Computed values

Crystal & Symmetry & Functional & Result \\
\hline
Ba4BiAs2 & #122 & r2SCAN+rVV10 & energy above the ground-state hull 58 meV/atom; cohesive energy per atom 3.76 eV per atom; total density of states (TDOS) at EF 1.09 per eV per atom; unrenormalized Sommerfeld coefficient γ0 17.99 mJ/(mol K²); theoretical density 5.78 g/cc; SOC-corrected formation energy -1.270 eV per atom \\
Sc2Mg2Cu2AuZn & P-4m2 & DFT (r2SCAN) & energy above the ground-state hull 37 meV/atom; cohesive energy per atom 3.40 eV per atom; total density of states (TDOS) at EF 0.54 per eV per atom; unrenormalized Sommerfeld coefficient γ0 10.24 mJ/(mol K²); theoretical density 6.46 g/cc; SOC-corrected formation energy -0.391 eV per atom \\
RbBeTiS3 & #63 & DFT (r2SCAN) & energy above the ground-state hull 34 meV/atom; cohesive energy per atom 4.47 eV per atom; total density of states (TDOS) at EF 0.14 per eV per atom; unrenormalized Sommerfeld coefficient γ0 1.92 mJ/(mol K²); theoretical density 3.10 g/cc \\
LaPt4Bi & #216 & DFT (r2SCAN) & energy above the ground-state hull 94 meV/atom; cohesive energy per atom 5.52 eV per atom; total density of states (TDOS) at EF 0.39 per eV per atom; unrenormalized Sommerfeld coefficient γ0 5.58 mJ/(mol K²); theoretical density 15.96 g/cc; SOC-corrected formation energy -0.643 eV per atom \\
NbMoIr2 & P4/mmm & DFT (r2SCAN) & energy above the ground-state hull 28 meV/atom; cohesive energy per atom 7.04 eV per atom; total density of states (TDOS) at EF 0.73 per eV per atom; unrenormalized Sommerfeld coefficient γ0 6.88 mJ/(mol K²); theoretical density 15.59 g/cc; SOC-corrected formation energy -0.462 eV per atom \\
AgMnTe3 & R-3 & r2SCAN+rVV10 & energy above the ground-state hull 91 meV/atom; cohesive energy per atom 3.01 eV per atom; total density of states (TDOS) at EF 0.52 per eV per atom; unrenormalized Sommerfeld coefficient γ0 6.15 mJ/(mol K²); theoretical density 6.90 g/cc; SOC-corrected formation energy -0.182 eV per atom \\
Ti2MoSi2 & P4/mbm & DFT (r2SCAN) & energy above the ground-state hull 0.0 meV/atom; cohesive energy per atom 5.62 eV per atom; total density of states (TDOS) at EF 0.33 per eV per atom; unrenormalized Sommerfeld coefficient γ0 3.85 mJ/(mol K²); theoretical density 5.58 g/cc \\
NbPdSi & #62 & DFT (r2SCAN) & energy above the ground-state hull 0.0 meV/atom; cohesive energy per atom 5.78 eV per atom; total density of states (TDOS) at EF 0.55 per eV per atom; unrenormalized Sommerfeld coefficient γ0 3.90 mJ/(mol K²); theoretical density 8.36 g/cc \\
Cu2AsTe4 & #111 & r2SCAN+rVV10 & energy above the ground-state hull 81 meV/atom; cohesive energy per atom 3.01 eV per atom; total density of states (TDOS) at EF 0.57 per eV per atom; unrenormalized Sommerfeld coefficient γ0 9.38 mJ/(mol K²); theoretical density 6.13 g/cc; SOC-corrected formation energy 0.033 eV per atom \\
Mg2NiRh & #123 & DFT (r2SCAN) & energy above the ground-state hull 25 meV/atom; cohesive energy per atom 3.70 eV per atom; total density of states (TDOS) at EF 0.39 per eV per atom; unrenormalized Sommerfeld coefficient γ0 3.64 mJ/(mol K²); theoretical density 6.14 g/cc \\
Ba2RhPtGa6 & #166 & DFT (r2SCAN) & energy above the ground-state hull 28 meV/atom; cohesive energy per atom 3.87 eV per atom; total density of states (TDOS) at EF 0.37 per eV per atom; unrenormalized Sommerfeld coefficient γ0 8.6 mJ/(mol K²); theoretical density 7.42 g/cc; SOC-corrected formation energy -0.648 eV per atom \\
Ca2Cu3ZnGe4 & #115 & DFT (r2SCAN) & energy above the ground-state hull 31 meV/atom; cohesive energy per atom 3.67 eV per atom; total density of states (TDOS) at EF 0.32 per eV per atom; unrenormalized Sommerfeld coefficient γ0 7.6 mJ/(mol K²); theoretical density 5.92 g/cc \\
Ca2Au2In & P4/mbm & DFT (r2SCAN) & energy above the ground-state hull 31 meV/atom; cohesive energy per atom 3.46 eV per atom; total density of states (TDOS) at EF 0.54 per eV per atom; unrenormalized Sommerfeld coefficient γ0 6.40 mJ/(mol K²); theoretical density 8.04 g/cc; SOC-corrected formation energy -0.778 eV per atom \\
Sc4Cr2In3C3 & #15 & DFT (r2SCAN) & energy above the ground-state hull 38 meV/atom; cohesive energy per atom 4.88 eV per atom; total density of states (TDOS) at EF 0.32 per eV per atom; unrenormalized Sommerfeld coefficient γ0 8.9 mJ/(mol K²); theoretical density 5.58 g/cc \\
Hf2Zr3Si4 & #14 & DFT (r2SCAN) & energy above the ground-state hull 56 meV/atom; cohesive energy per atom 6.26 eV per atom; total density of states (TDOS) at EF 0.48 per eV per atom; unrenormalized Sommerfeld coefficient γ0 10.08 mJ/(mol K²); theoretical density 7.53 g/cc; SOC-corrected formation energy -0.873 eV per atom \\
Hf2Ni2Ir2ZnAl & #115 & DFT (r2SCAN) & energy above the ground-state hull 58 meV/atom; cohesive energy per atom 5.89 eV per atom; total density of states (TDOS) at EF 0.46 per eV per atom; unrenormalized Sommerfeld coefficient γ0 8.64 mJ/(mol K²); theoretical density 13.36 g/cc; SOC-corrected formation energy -0.725 eV per atom \\